Q: What does r²SCAN give for K3NaOs2O8 (space group P-3m1, #164)?
A: The absolute value of the spin moment μ_S at the Os site (SOC included) is 0.64 μ_B and the absolute value of the spin moment μ_S at the O site (SOC included) is 0.17 μ_B.

Task: estimate the r2SCAN+U result for Mn3Pa2O8 (space group C2/m, #12).
Answer: absolute value of the spin moment μ_S at the Mn site (SOC included) 4.18 μ_B

Task: estimate the r2SCAN+U+rVV10 result for RbPuTiBr6 (space group Cc).
Answer: absolute value of the spin moment μ_S at the Pu site (SOC included) 4.68 μ_B, absolute value of the spin moment μ_S at the Ti site (SOC included) 1.61 μ_B and net spin moment with SOC 6.86 μB per formula unit

Q: What does r2SCAN+U give for Ba2CoTeO6 (space group C2/m, #12)?
A: The absolute value of the spin moment μ_S at the Co site (SOC included) is 2.59 μ_B.

Task: estimate the r²SCAN result for GdOs2Al2B (space group P4/mmm, #123).
Answer: absolute value of the spin moment μ_S at the Gd site (SOC included) 7.00 μ_B and net spin moment with SOC 7.12 μB per formula unit

Task: estimate the r2SCAN+U result for Tl2Cd3PuF12 (space group R-3m, #166).
Answer: absolute value of the spin moment μ_S at the Pu site (SOC included) 3.34 μ_B and net spin moment with SOC 3.84 μB per formula unit

Q: What does r2SCAN+U+rVV10 give for TlPbCrCl6 (space group P312)?
A: The absolute value of the spin moment μ_S at the Cr site (SOC included) is 2.74 μ_B.

Task: estimate the r2SCAN+rVV10 result for K3LiU2Te6 (space group C2/m, #12).
Answer: absolute value of the spin moment μ_S at the U site (SOC included) 2.07 μ_B and net spin moment with SOC 3.82 μB per formula unit

Q: What does r²SCAN give for AuCr2Se4 (space group Fd-3m, #227)?
A: The absolute value of the spin moment μ_S at the Cr site (SOC included) is 2.90 μ_B, the absolute value of the spin moment μ_S at the Se site (SOC included) is 0.16 μ_B and the net spin moment with SOC is 5.42 μB per formula unit.

Q: What does r2SCAN+rVV10 give for KNpPuCl6 (space group P-31c, #163)?
A: The absolute value of the spin moment μ_S at the Np site (SOC included) is 3.70 μ_B, the absolute value of the spin moment μ_S at the Pu site (SOC included) is 5.08 μ_B and the net spin moment with SOC is 9.74 μB per formula unit.

Task: estimate the r²SCAN result for Ti4TaCo (space group Cmmm, #65).
Answer: absolute value of the spin moment μ_S at the Ta site (SOC included) 0.20 μ_B, absolute value of the spin moment μ_S at the Co site (SOC included) 1.46 μ_B and net spin moment with SOC 1.24 μB per formula unit

Q: What does r²SCAN give for KHgF4 (space group I4/mcm, #140)?
A: The absolute value of the spin moment μ_S at the Hg site (SOC included) is 0.33 μ_B and the absolute value of the spin moment μ_S at the F site (SOC included) is 0.16 μ_B.

Task: estimate the r²SCAN result for LuMn6Sn6 (space group P6/mmm, #191).
Answer: absolute value of the spin moment μ_S at the Mn site (SOC included) 3.55 μ_B

Task: estimate the r2SCAN+rVV10 result for UBr4F (space group I4/m, #87).
Answer: absolute value of the spin moment μ_S at the U site (SOC included) 0.95 μ_B

Task: estimate the r2SCAN+rVV10 result for KNaNp2Br8 (space group P-1, #2).
Answer: absolute value of the spin moment μ_S at the Np site (SOC included) 3.61 μ_B and net spin moment with SOC 7.76 μB per formula unit

Q: What does r2SCAN+rVV10 give for LiCa2PaTe4 (space group P2/m)?
A: The absolute value of the spin moment μ_S at the Pa site (SOC included) is 1.38 μ_B.